{"compound": "L12 Ni3Cu", "method": "r2SCAN", "square root of the per-axis mean-square displacement (MSD) of Ni at 0 K [Å]": 0.040, "square root of the per-axis mean-square displacement (MSD) of Cu at 0 K [Å]": 0.038}
{"compound": "LiMn4O8", "space_group": "P2_12_12_1", "method": "r2SCAN+U", "square root of the per-axis mean-square displacement (MSD) of Li at 0 K [Å]": 0.080, "square root of the per-axis mean-square displacement (MSD) of Mn at 0 K [Å]": 0.036, "square root of the per-axis mean-square displacement (MSD) of O at 0 K [Å]": 0.051}